Simulation summary

* ordered Na0.5Li0.5CdCl3 (space group R3, rhombohedral): r2SCAN computed band gap E_g 3.77 eV